Task: estimate the PET-MAD-S 1.6 (machine-learned potential) result for SrAg2Ga2 [I4/mmm, no. 139] (remark: doubtful: it relaxed to a cell whose proportions differ from the given one's by over 8%).
Answer: conventional cell volume (Z = 2) 215.8 Å³

Q: What does r2SCAN+U give for Ba4YNp3O12 [C2/m, no. 12]?
A: The unit-cell volume (40 atoms) is 675.2 Å³.

Task: estimate the PET-OMAD-S (machine-learned potential) result for Ti3MoN2 [C2, no. 5].
Answer: cell volume (Z = 2) 144.8 Å³

Task: estimate the PBE+D3 result for Sn3GeS8 [P2/m, no. 10].
Answer: conventional cell volume 269.7 Å³, number of formula units Z 1 and volume per atom 22.47 Å³